Calculated properties

## Ca$_2$Mn$_2$Si$_2$C (#12)
r²SCAN results
cell volume V: 240.1 Å³
number of atoms in the cell: 14

## Cu$_2$InSb$_2$ (#164)
r²SCAN results
cell volume V (5 atoms): 110.8 Å³
volume per atom: 22.17 Å³